DFT results

Formula; Space group; Functional; Result
GaGeAs; R-3m; PBEsol; "volume of the conventional unit cell (hexagonal axes) 412.0 Å³; number of atoms in the cell 18"
CrB-type YCo; -; r2SCAN; volume of the conventional unit cell (Z = 4) 167.2 Å³